Calculated properties

Task: estimate the r2SCAN+DMFT at 600 K with a fixed double counting result for tetragonal FeCo2 (space group P4/mmm).
Answer: relative DMFT spectral weight of the magnetic ions at the poorer gap edge (taken as 0 for no gap or a gap set by a wide band) 0.00 % and mean persistent Fe moment (DMFT) 2.29 Bohr magnetons

Task: estimate the r2SCAN+DMFT at 600 K with a fixed double counting result for Co8Ge (space group R-3) (double counting: fixed, bands: r2scan, kelvin: 600).
Answer: relative DMFT spectral weight of the magnetic ions at the poorer gap edge (taken as 0 for no gap or a gap set by a wide band) 0.00 %

Task: estimate the r2SCAN+DMFT at 600 K with a fixed double counting result for monoclinic Ca2Ti (space group P2/c) (double counting: fixed, bands: r2scan, kelvin: 600).
Answer: relative DMFT spectral weight of the magnetic ions at the poorer gap edge (taken as 0 for no gap or a gap set by a wide band) 0.00 %

Task: estimate the r2SCAN+DMFT at 600 K with a fixed double counting result for cubic NiPd2Zn (space group Fm-3m) (double counting: fixed, bands: r2scan, kelvin: 600).
Answer: relative DMFT spectral weight of the magnetic ions at the poorer gap edge (taken as 0 for no gap or a gap set by a wide band) 0.00 %

Q: What does r2SCAN+DMFT at 600 K with a fixed double counting give for hexagonal TlNbSe2 (space group P-6m2) (double counting: fixed, bands: r2scan, kelvin: 600)?
A: The relative DMFT spectral weight of the magnetic ions at the poorer gap edge (taken as 0 for no gap or a gap set by a wide band) is 0.00 %.

Task: estimate the PBEsol+DMFT at 600 K with a fixed double counting result for tetragonal Ti6CN2 (space group P42/mnm).
Answer: relative DMFT spectral weight of the magnetic ions at the poorer gap edge (taken as 0 for no gap or a gap set by a wide band) 0.00 %

Q: What does r2SCAN+DMFT at 600 K with a fixed double counting give for monoclinic Fe5Ni2 (space group C2/m) (double counting: fixed, bands: r2scan, kelvin: 600)?
A: The relative DMFT spectral weight of the magnetic ions at the poorer gap edge (taken as 0 for no gap or a gap set by a wide band) is 0.00 % and the mean persistent Fe moment (DMFT) is 1.93 Bohr magnetons.

Task: estimate the PBEsol+DMFT at 600 K with U = 7 eV and a fixed double counting result for cubic Fe2CoCu (space group Fm-3m) (u: 7.0, double counting: fixed, bands: pbesol, kelvin: 600).
Answer: relative DMFT spectral weight of the magnetic ions at the poorer gap edge (taken as 0 for no gap or a gap set by a wide band) 0.00 %

Q: What does r2SCAN+DMFT at 600 K give for Ni2Pd3 (space group I4/mmm) (double counting: following, bands: r2scan, kelvin: 600)?
A: The relative DMFT spectral weight of the magnetic ions at the poorer gap edge (taken as 0 for no gap or a gap set by a wide band) is 0.00 %.

Q: What does r2SCAN+DMFT at 600 K with a fixed double counting give for Mn3Al2B2 (space group Cmmm) (double counting: fixed, kelvin: 600)?
A: The relative DMFT spectral weight of the magnetic ions at the poorer gap edge (taken as 0 for no gap or a gap set by a wide band) is 0.00 %.

Task: estimate the r2SCAN+DMFT at 600 K with a fixed double counting result for tetragonal ScTiCoPd4Pt (space group P4/mmm) (double counting: fixed, bands: r2scan, kelvin: 600).
Answer: relative DMFT spectral weight of the magnetic ions at the poorer gap edge (taken as 0 for no gap or a gap set by a wide band) 0.00 %

Q: What does PBEsol+DMFT at 600 K with a fixed double counting give for orthorhombic BaNiN (space group Pnma)?
A: The relative DMFT spectral weight of the magnetic ions at the poorer gap edge (taken as 0 for no gap or a gap set by a wide band) is 0.00 %.

Task: estimate the PBEsol+DMFT at 600 K result for rhombohedral MnHf(BO3)2 (space group R-3) (double counting: following, bands: pbesol, kelvin: 600).
Answer: relative DMFT spectral weight of the magnetic ions at the poorer gap edge (taken as 0 for no gap or a gap set by a wide band) 0.00 %

Task: estimate the r2SCAN+DMFT at 600 K with a fixed double counting result for orthorhombic ordered Zr0.5Ti0.5MnGe (space group Amm2).
Answer: relative DMFT spectral weight of the magnetic ions at the poorer gap edge (taken as 0 for no gap or a gap set by a wide band) 0.00 %

Q: What does PBEsol+DMFT at 600 K give for trigonal Sc2TiN3 (space group P-3m1) (double counting: following, bands: pbesol, kelvin: 600)?
A: The relative DMFT spectral weight of the magnetic ions at the poorer gap edge (taken as 0 for no gap or a gap set by a wide band) is 0.00 %.

Task: estimate the r2SCAN+DMFT at 600 K result for Ba4Ru3O12 (space group R-3m) (double counting: following, bands: r2scan, kelvin: 600).
Answer: relative DMFT spectral weight of the magnetic ions at the poorer gap edge (taken as 0 for no gap or a gap set by a wide band) 0.00 %

Task: estimate the PBEsol+DMFT at 600 K with a fixed double counting result for orthorhombic Pd9Te (space group Cmmm) (double counting: fixed, bands: pbesol, kelvin: 600).
Answer: relative DMFT spectral weight of the magnetic ions at the poorer gap edge (taken as 0 for no gap or a gap set by a wide band) 0.00 %

Task: estimate the PBEsol+DMFT at 600 K result for cubic quadruple perovskite SrMn7O12.
Answer: relative DMFT spectral weight of the magnetic ions at the poorer gap edge (taken as 0 for no gap or a gap set by a wide band) 0.00 % and mean persistent Mn moment (DMFT) 3.76 Bohr magnetons

Task: estimate the r2SCAN+DMFT at 600 K with a fixed double counting result for MAB phase Mn2AlB2.
Answer: relative DMFT spectral weight of the magnetic ions at the poorer gap edge (taken as 0 for no gap or a gap set by a wide band) 0.00 %

Task: estimate the PBEsol+DMFT at 600 K with a fixed double counting result for FeAlSi2 (space group Cmcm).
Answer: relative DMFT spectral weight of the magnetic ions at the poorer gap edge (taken as 0 for no gap or a gap set by a wide band) 0.00 %

Q: What does PBEsol+DMFT at 600 K with a fixed double counting give for HfMn2Ga5 (space group I4/mmm)?
A: The relative DMFT spectral weight of the magnetic ions at the poorer gap edge (taken as 0 for no gap or a gap set by a wide band) is 0.00 % and the mean persistent Mn moment (DMFT) is 2.77 Bohr magnetons.

Q: What does r2SCAN+DMFT at 600 K with a fixed double counting give for trigonal Ta2Co9Si (space group P-3m1) (double counting: fixed, bands: r2scan, kelvin: 600)?
A: The relative DMFT spectral weight of the magnetic ions at the poorer gap edge (taken as 0 for no gap or a gap set by a wide band) is 0.00 %.

Task: estimate the r2SCAN+DMFT at 600 K with a fixed double counting result for rhombohedral MnPd4Al3 (space group R-3m).
Answer: relative DMFT spectral weight of the magnetic ions at the poorer gap edge (taken as 0 for no gap or a gap set by a wide band) 0.00 %

Task: estimate the r2SCAN+DMFT at 600 K with a fixed double counting result for orthorhombic Fe2Ga (space group Pnma).
Answer: relative DMFT spectral weight of the magnetic ions at the poorer gap edge (taken as 0 for no gap or a gap set by a wide band) 0.00 % and mean persistent Fe moment (DMFT) 1.67 Bohr magnetons